Computed values

formula  symmetry  theory  remark  result
glassy Se0.52Ge0.4Te0.08  -  r2SCAN+rVV10  a learned potential made the glass  S_vib at T = 300 K 4.88 k_B per atom; zero point energy EZP 26.7 meV atom⁻¹
Ba8Au2P  C2/m, #12  DFT-r2SCAN  -  energy above the ground-state hull 54 meV atom⁻¹; cohesion energy 2.96 eV/atom; N(EF) 0.69 per eV per atom; bare linear specific-heat coefficient γb 17.9 mJ/(mol K²); density 4.57 g cm⁻³; energy of formation including the spin-orbit interaction -0.546 eV/atom
TiNbWAl  P4mm  PBEsol+DMFT  -  Sommerfeld parameter γ 5.864 mJ/(mol K²)
Cr5SnSe8  Cm, #8  DFT-r2SCAN  -  energy above the ground-state hull 45 meV atom⁻¹; cohesion energy 3.65 eV/atom; N(EF) 0.23 per eV per atom; bare linear specific-heat coefficient γb 7.4 mJ/(mol K²); density 5.45 g cm⁻³; energy of formation including the spin-orbit interaction -0.729 eV/atom